{"formula": "Ga2InF9", "sg": "P321, trigonal", "xc": "DFT-HSE06", "computed min. direct gap [eV]": 7.00, "computed band gap including spin-orbit coupling [eV]": 6.91}
{"formula": "lead zirconate titanate 50/50", "sg": "P4mm, tetragonal", "xc": "GW (G0W0 from r²SCAN)", "computed min. direct gap [eV]": 3.92, "QP weight at the VBM": 0.77, "spectral weight of the quasiparticle peak at the CBM": 0.74, "computed band gap including spin-orbit coupling [eV]": 3.41, "computed smallest direct gap including spin–orbit coupling (SOC) [eV]": 3.90}
{"formula": "Ni5O12As2", "sg": "C2, monoclinic", "xc": "r²SCAN+U", "computed min. direct gap [eV]": 0.35}
{"formula": "copper tantalum telluride", "sg": "P-43m, cubic", "xc": "DFT-HSE06", "computed min. direct gap [eV]": 2.25, "computed band gap including spin-orbit coupling [eV]": 1.60}
{"formula": "PuYNaBr6", "sg": "P-31c, trigonal", "xc": "r²SCAN+rVV10", "computed min. direct gap [eV]": 0.43, "computed band gap including spin-orbit coupling [eV]": 0.20}
{"formula": "AgPdI3O9", "sg": "P-1, triclinic", "case": "structure from r2SCAN relaxation", "xc": "DD-r²SCANH with spin-orbit coupling", "computed min. direct gap [eV]": 4.01}
{"formula": "columbite cadmium metaniobate", "xc": "DFT-HSE06", "computed min. direct gap [eV]": 5.20}
{"formula": "Y6TeO12", "sg": "R-3, rhombohedral", "xc": "DFT-HSE06", "computed min. direct gap [eV]": 4.91, "computed band gap including spin-orbit coupling [eV]": 4.76, "computed smallest direct gap including spin–orbit coupling (SOC) [eV]": 4.90}
{"formula": "BeNdRbF6", "sg": "P2_1/m, monoclinic", "xc": "DFT-HSE06", "remark": "4f levels left out", "computed min. direct gap [eV]": 9.68}
{"formula": "InCs3Sb2", "sg": "C2/m, monoclinic", "case": "treated as non-magnetic", "xc": "r²SCAN+rVV10", "computed min. direct gap [eV]": 1.10}
{"formula": "RbP2IO8", "sg": "C2/m, monoclinic", "xc": "DFT-HSE06", "computed min. direct gap [eV]": 3.95, "computed band gap including spin-orbit coupling [eV]": 3.40, "computed smallest direct gap including spin–orbit coupling (SOC) [eV]": 3.61}
{"formula": "calcium wolframate", "sg": "I4_1/a, tetragonal", "xc": "B3LYP", "computed min. direct gap [eV]": 6.03}
{"formula": "ThTlCl5", "sg": "Immm, orthorhombic", "xc": "DFT-HSE06", "computed min. direct gap [eV]": 5.11, "computed band gap including spin-orbit coupling [eV]": 4.52, "computed smallest direct gap including spin–orbit coupling (SOC) [eV]": 4.93}
{"formula": "Fe12NaRb3O20", "sg": "F23, cubic", "xc": "r²SCAN+U", "computed min. direct gap [eV]": 2.65}
{"formula": "MgPb4SeS4", "sg": "I4/m, tetragonal", "xc": "DFT-HSE06", "computed min. direct gap [eV]": 1.68, "computed band gap including spin-orbit coupling [eV]": 1.12}
{"formula": "Zn4KP3", "sg": "R-3m, rhombohedral", "xc": "DFT-HSE06", "computed min. direct gap [eV]": 1.42, "computed band gap including spin-orbit coupling [eV]": 1.19}
{"formula": "Mn3B7O13F boracite", "xc": "r²SCAN+U", "computed min. direct gap [eV]": 4.24}
{"formula": "Li2Ni(PO4)2", "sg": "Cm", "xc": "DFT-HSE06", "computed min. direct gap [eV]": 0.83}
{"formula": "HgLa2O2S2", "sg": "P4_2/nmc, tetragonal", "xc": "DFT-HSE06", "computed min. direct gap [eV]": 2.65, "computed band gap including spin-orbit coupling [eV]": 2.62}
{"formula": "C14H20BN", "sg": "P2_1/m, monoclinic", "xc": "DFT-HSE06", "computed min. direct gap [eV]": 3.62, "computed band gap including spin-orbit coupling [eV]": 3.62}
{"formula": "Cu2CeTl2S4", "sg": "C2/m, monoclinic", "xc": "r²SCANh", "computed min. direct gap [eV]": 1.31, "density [g/cc]": 6.48, "energy above the lowest-energy combination of other phases [meV/atom]": -7}
{"formula": "Mo3ThK2O12", "sg": "C2/c, monoclinic", "xc": "DFT-HSE06", "computed min. direct gap [eV]": 5.06}
{"formula": "ThPuCl6", "sg": "R-3", "xc": "DFT-HSE06", "computed min. direct gap [eV]": 1.35}
{"formula": "SnSr2Se5", "sg": "P2_12_12, orthorhombic", "xc": "DFT-HSE06", "computed min. direct gap [eV]": 1.80, "computed band gap including spin-orbit coupling [eV]": 1.71, "computed smallest direct gap including spin–orbit coupling (SOC) [eV]": 1.78}